## TiNa2O3 [C2/c]
r²SCAN results
effective mass of holes at an angle of 15° to [10−1]: 1.4 m₀
effective mass of holes at an angle of 20° to [101]: 4.4 m₀
b-axis hole mass mh,b: 5.1 m₀

## Al10Ru2Ca [Cmcm]
r²SCAN results
colour parameter L*: 81
a* (CIELAB colour): -2
CIELAB b* (+ yellow, − blue): -1
C*ab: 2

## WTa3 (111) surface [Cmmm], terminated by Ta over Ta and Ta
r²SCAN results
vacuum work function: 4.3 eV

## Al5Rh2 [P6_3/mmc]
r²SCAN results
real part of the dielectric constant at a wavelength of 633 nm: 7.4
imaginary part of the dielectric function at 633 nm: 22

## C4H4BrN2NaO3 [C2/c], fluorine substitutional on oxygen (F_O), 8f (0.15, 0.36, 0.86)
r2SCAN+rVV10 with HSE06 band edges results
unpaired-electron count n_unp at a net charge of +1: 0.00
unpaired-electron count n_unp at a net charge of 0: 1
unpaired-electron count n_unp at a net charge of -1: 0.00

## BaMg2Si2O7 [C2/c], -2% uniaxial strain along [100]
rigid-ion Morse (force field) results
energy difference ΔE with respect to the unstrained lattice: 1.101 meV atom⁻¹
uniaxial stress (tension positive): -1.327 GPa

## C13H14MnNO3 [C2]
r2SCAN+rVV10 shifted to the HSE06 gap results
long-wavelength limit of the optical refractive index n∞: 1.77
optical permittivity ε_opt: 3.12
refractive index at a wavelength of 589 nm: 1.80
optical birefringence (λ → ∞): 0.085
birefringence Δn at 589 nm: 0.090
Abbe's number: 34

## SnWTa14 [Cmmm], 119Sn Mössbauer effect
r²SCAN results
Sn Mössbauer isomer shift with respect to CaSnO3 or SnO2: 1.32 mm/s
quadrupole splitting (QS) at the Sn site: -0.43 mm/s
principal EFG component Vzz at the Sn site: 4.56 ×10²¹ V/m²
Sn quadrupolar asymmetry parameter ηQ: 0.96

## perovskite GaLuO3 [Pnma]
r2SCAN+D4 results
volume: 11 Å^3/atom

## HfMnFe4 [F-43m]
r²SCAN results
average QTAIM charge of Hf: 1.47 e
average QTAIM charge of Mn: 0.32 e
average QTAIM charge of Fe: -0.45 e

## zirconium orthosilicate [I4_1/amd], silicon monovacancy (V_Si)
HSE06 results
double donor level (2+/+) above Ev: 1.35 eV
double donor level (2+/+) below Ec: 5.10 eV
donor level (+/0) above Ev: 1.70 eV
donor level (+/0) below Ec: 4.75 eV
acceptor level (0/−) above Ev: 2.49 eV
acceptor level (0/−) below Ec: 3.96 eV

## V2IrBaO8 [P-3]
r²SCAN results
number of electrons in occupied 2p states per O atom: 4.8
O 2p-band center vs. VBM (occupied states): -3.81 eV

## monoclinic MgV2O6(001)/cubic CaF2(111) interface
r2SCAN+rVV10 results
interfacial work of separation: 0.368 J/m²
smallest cross-interface atomic separation: 2.04 angstrom
interfacial dipole shift: 0.758 eV

## Cu3Er2CsSe5 [Cmcm]
HSE06 results
remark: 4f levels left out
theoretical electronic band gap: 2.1 eV

## Ba6SbI3Br2 [C2/m]
r2SCAN+rVV10 results
nearest-neighbour bond length d(Ba–Br): 3.33 angstrom
nearest-neighbour bond length d(Ba–Sb): 3.34 angstrom
nearest-neighbour bond length d(Ba–I): 3.50 angstrom

## cubic potassium metaantimonate
r2SCAN with spin–orbit coupling results
valence-band spin splitting: 0.00 meV
spin-splitting parameter α of the valence band: 0.00 eV Å
magnitude of the conduction-band spin splitting: 0.00 meV
spin-splitting coefficient αCB: 0.00 eV Å